Ba2 Na1 O3 (space group Immm)
functional: vdW-DF3-opt2
volume: 18.6 Å^3/atom

La2RhGe2 (space group C2/m)
functional: r2SCAN meta-GGA
volume: 23.8 Å^3/atom

N3 Ta4 (space group I4/mmm), +1.6% [001] uniaxial strain
functional: DFT-LDA
volume: 11.5 Å^3/atom

Ca1 Cr1 Ni1 O9 P2 (space group Pnma)
functional: r2SCAN+U
volume: 11.8 Å^3/atom